Formula & Space group & Functional & Formation energy [eV/atom] & expt. \\
\hline
Hg$_4$Na$_3$CsF$_{12}$ & Im$\bar{3}$ & r²SCAN & -2.12 & - \\
IrMnCl$_6$ & C2 & r2SCAN+U+rVV10 & -0.99 & - \\
beta-CaB$_4$O$_7$ & - & r²SCAN & -2.80 & CaB4O7 (P21/c): formation enthalpy = -798.8 kcal/mol (single crystal, 298 K) \\
CoPt3 & Pm-3m & optB86b-vdW & -0.05 & - \\
Cu$_4$La$_3$ & Cmcm & r²SCAN & -0.14 & - \\
m-ZrLi$_2$O$_3$ & - & vdW-DF2 & -3.07 & formation enthalpy = -1760.2 kJ/mol (298.15 K) \\
Ir$_4$Rh$_3$Fe$_2$ & C2/m & r²SCAN & -0.07 & - \\
ordered CsTe$_{0.5}$Se$_{1.5}$ & P2$_1$/c & r2SCAN+rVV10 & -0.86 & - \\